[r2SCAN meta-GGA] NaAg2RhF6 (R-3): theoretical direct band gap = 2.31 eV
[HSE06 hybrid DFT] cesium hexafluorophosphate (R-3m, no. 166): theoretical direct band gap = 10.02 eV, theoretical band-gap energy (incl. SOC) = 9.89 eV
[HSE06 hybrid DFT] Fe2(SeO4)3 (R-3): theoretical direct band gap = 4.00 eV
[r2SCAN+rVV10] Rb5AgO2(CO3) (Pmm2, no. 25): theoretical direct band gap = 1.41 eV
[HSE06 hybrid DFT] CsCu2F7 (C2/c, no. 15): theoretical direct band gap = 3.37 eV, theoretical band-gap energy (incl. SOC) = 3.33 eV
[r2SCAN meta-GGA] CdReO4I (C2/m, no. 12): theoretical direct band gap = 2.31 eV, theoretical band-gap energy (incl. SOC) = 2.21 eV
[HSE06 hybrid DFT] C24H20Cl2O2 (P-1): theoretical direct band gap = 3.64 eV, theoretical band-gap energy (incl. SOC) = 3.42 eV
[HSE06 hybrid DFT] C16H10AgF6N4O2Sb (P-1): theoretical direct band gap = 3.94 eV, theoretical band-gap energy (incl. SOC) = 3.92 eV, theoretical lowest direct energy gap with spin–orbit effects = 3.92 eV